DFT results

Task: estimate the r²SCAN shifted to the HSE06 gap result for Rb2AgEuF6 (P-1, No. 2).
Answer: calculated onset above band gap 0.02 eV, onset of direct absorption at 10 per μm 2.85 eV, direct absorption at 589 nm 0.00 per μm and efficiency of an ideal solar cell 0.5 μm thick by direct absorption 7.7 %

Task: estimate the r²SCAN+rVV10 shifted to the HSE06 gap result for W2MoS6 (P3m1, No. 156).
Answer: calculated onset above band gap 0.75 eV, onset of direct absorption at 10 per μm 2.33 eV, direct absorption at 589 nm 0.31 per μm and efficiency of an ideal solar cell 0.5 μm thick by direct absorption 12.3 %

Task: estimate the r²SCAN shifted to the HSE06 gap result for Cu2F5 (P-1, No. 2).
Answer: calculated onset above band gap 0.00 eV, onset of direct absorption at 10 per μm 0.63 eV, direct absorption at 589 nm 25 per μm and efficiency of an ideal solar cell 0.5 μm thick by direct absorption 19.3 %

Task: estimate the r²SCAN+rVV10 shifted to the HSE06 gap result for USb2S6 (C2/m, No. 12).
Answer: calculated onset above band gap 0.34 eV, onset of direct absorption at 10 per μm 1.74 eV, direct absorption at 589 nm 26 per μm and efficiency of an ideal solar cell 0.5 μm thick by direct absorption 22.7 %

Task: estimate the r²SCAN+rVV10 shifted to the HSE06 gap result for K3Re2OBr10 (I422, No. 97).
Answer: calculated onset above band gap 0.06 eV, onset of direct absorption at 10 per μm 1.32 eV and efficiency of an ideal solar cell 0.5 μm thick by direct absorption 19.5 %

Task: estimate the r²SCAN shifted to the HSE06 gap + SOC result for Li3BaSr2BiSb2 (Amm2, No. 38).
Answer: calculated onset above band gap 0.58 eV, onset of direct absorption at 10 per μm 2.09 eV, direct absorption at 589 nm 11 per μm and efficiency of an ideal solar cell 0.5 μm thick by direct absorption 21.0 %

Q: What does r²SCAN+rVV10 shifted to the HSE06 gap give for Cs3Pr2ScSe6 (C2/m, No. 12) (remark: 4f levels left out)?
A: The calculated onset above band gap is 0.60 eV, the onset of direct absorption at 10 per μm is 3.17 eV, the direct absorption at 589 nm is 0.00 per μm and the efficiency of an ideal solar cell 0.5 μm thick by direct absorption is 3.6 %.

Task: estimate the r²SCAN+U shifted to the HSE06 gap result for Li5WO5 (C2/m, No. 12).
Answer: calculated onset above band gap 0.70 eV, onset of direct absorption at 10 per μm 2.86 eV, direct absorption at 589 nm 0.35 per μm and efficiency of an ideal solar cell 0.5 μm thick by direct absorption 12.0 %